Q: What does r2SCAN+rVV10 give for La₄P₂Cl₃ (space group P3̄m1)?
A: The distance to the convex hull is 7 meV/atom, the cohesive energy of the solid is 5.30 eV/atom, the DOS at EF is 0.43 per eV per atom, the bare Sommerfeld coefficient is 9.18 mJ/(mol K²) and the density is 4.81 g/cm^3.

Task: estimate the DFT (r2SCAN) result for K₂Cu₂ThS₄ (space group C2/m).
Answer: vibrational entropy S_vib at T = 50 K 39.6 J/(mol K), vibrational entropy S_vib at T = 100 K 117.0 J/(mol K), vibrational entropy S_vib at T = 200 K 238.5 J/(mol K), vibrational entropy S_vib at T = 298 K 320.4 J/(mol K), vibrational entropy S_vib at T = 600 K 472.5 J/(mol K) and vibrational entropy S_vib at T = 1000 K 586.8 J/(mol K)

Task: estimate the DFT (r2SCAN) result for Ti₂AgSn (space group P4/mmm).
Answer: distance to the convex hull 58 meV/atom, cohesive energy of the solid 4.10 eV/atom, DOS at EF 0.29 per eV per atom, bare Sommerfeld coefficient 2.72 mJ/(mol K²), density 7.35 g/cm^3 and formation energy with SOC -0.230 eV/atom

Q: What does PBEsol+DMFT give for WC-type niobium mononitride (NbN) ([112̄0] axis strained uniaxially by -3%)?
A: The Sommerfeld parameter γ is 0.278 mJ/(mol K²).
In the lab, unstrained NbN (phase not stated) shows a Sommerfeld coefficient of 2.6 mJ/(mol K²) (low-temperature specific heat).